Computed values

## stannite-type CuZn2GaSe4
PBEsol, with HSE06's band energies results
percentage of n-type resistivity due to acoustic-phonon scattering, rounded to the nearest 5%: 0.00 %
electron momentum relaxation time: 95 fs
μ_n from full matrix elements, maximum over axes: 1300 cm² V⁻¹ s⁻¹
absolute value of the Seebeck coefficient S at n = 10¹⁸ cm⁻³ (n-type, same model): 210 μV K⁻¹
HSE06 electron DOS effective mass: 0.13 m_0
relative contribution of acoustic modes to the resistivity of holes, to the nearest 5%: 5 %

## strontium tin nitride (SrSnN2) [R-3m, No. 166], carriers: electrons
PBEsol, with HSE06's band energies results
percentage of n-type resistivity due to acoustic-phonon scattering, rounded to the nearest 5%: 0.00 %
HSE06 electron DOS effective mass: 0.18 m_0